Calculations on orthorhombic barium metaplumbate with MACE-MPA-0 (machine-learned potential) yield a unit cell volume of 328.4 Å³ and a number of formula units Z of 4.